CrNi4Pt7 intermetallic [P-1] | r²SCAN | Cr 3d PDOS at EF (states/eV/Cr atom) 0.93 | Ni 3d PDOS at EF (states/eV/Ni atom) 1.21 | Pt 5d PDOS at EF (states/eV/Pt atom) 0.66